Simulation summary

Cs5AgAs2 (R-3m)
functional: r2SCAN+rVV10
energy above the hull (EAH): 0.0 meV/atom
atomisation energy per atom: 2.14 eV/atom
mass per unit volume: 4.89 g/cm3

monoclinic C9H18ClNO2 (P2_1, #4)
functional: r2SCAN+rVV10
energy above the hull (EAH): 107 meV/atom
atomisation energy per atom: 4.31 eV/atom
mass per unit volume: 1.34 g/cm3